Al2TeS4 in I4/m by r²SCAN -> vibrational free energy (50 K) 46 meV/atom, vibrational free energy (100 K) 43 meV/atom, vibrational free energy (200 K) 28 meV/atom, vibrational free energy (298 K) 4 meV/atom, vibrational free energy (600 K) -109 meV/atom, vibrational free energy (1000 K) -317 meV/atom
orthorhombic KV2O4(IO3)3 in Ima2, orthorhombic by r²SCAN shifted to the HSE06 gap -> onset of direct absorption at 1 per μm 2.86 eV, calculated onset above band gap 0.05 eV, onset of direct absorption at 10 per μm 3.22 eV, direct absorption at 589 nm 0.00 per μm, efficiency of an ideal solar cell 0.5 μm thick by direct absorption 6.2 %
Ruddlesden-Popper rubidium tetrachlorocadmate, interstitial Cl by r²SCAN+rVV10 with HSE06 band edges -> transition level above valence band (+1/0) 1.24 eV, transition level below conduction band (+1/0) 3.34 eV, transition level above valence band (0/-1) 1.49 eV, transition level below conduction band (0/-1) 3.09 eV
Mo4CrSi3 in I4/mcm, -1% biaxial strain in the (100) plane by r²SCAN -> density of states within about 0.4 eV of the Fermi level 0.641 states/eV per atom, energy relative to the unstrained cell 4.114 meV/atom, mean in-plane stress, positive in tension -4.751 GPa
PbICl in Pnma, I 3d core level, reference: PbI2, in space group 164 by r²SCAN -> binding energy from the valence band top 617.10 eV, binding energy shift -0.60 eV, initial state part of the shift -0.56 eV, screening part of the shift -0.04 eV
rhombohedral CuAgIrBr6 in R3, rhombohedral by r²SCAN+D3(BJ)-ATM -> volume 25.4 Å³/atom
Ti2Cu3Si in P63/mmc by r²SCAN -> field gradient Vzz (Ti) -1.05 ×10²¹ V/m², field gradient's asymmetry (Ti) 0.00, quadrupole coupling size (Ti) 6.29 MHz, highest NQR line (Ti) 1.35 MHz, field gradient Vzz (Cu) 1.85 ×10²¹ V/m², field gradient's asymmetry (Cu) 0.16
CsRbLi4Cl6 in C2/m by OFR2 -> calculated band gap 5.55 eV